First-principles data

NaNCO [R3m, No. 160], ε_biax = +1% in the (11-20) plane by vdW-DF → calculated band gap 4.49 eV
ordered Sc0.5Ga0.5N [P3m1, No. 156], ε_biax = +1.5% in the (0001) plane by PBEsol → shear sound speed (polycrystalline) 3.499 km s⁻¹, elastic Debye temperature θD 498.3 K